DFT results

| crystal | space group | system | method | lowest optical phonon frequency at Γ (imaginary shown as negative) [cm⁻¹] |
|---|---|---|---|---|
| LaAuSeTe | R-3m | constrained to the LaAgSeTe lattice | DFT (r2SCAN) | 12.46 |
| β1-Cu$_{3}$Al | Fm-3m | +1.5% axial strain along [111] at fixed cross-section | DFT (r2SCAN) | 151.4 |
| MgTi2Pt3 | P4/mmm | - | DFT-PBEsol | 65.63 |
| CdPb$_{2}$S$_{3}$ | Immm | (001) plane strained biaxially by +1.6% | DFT-PBEsol | -60.02 |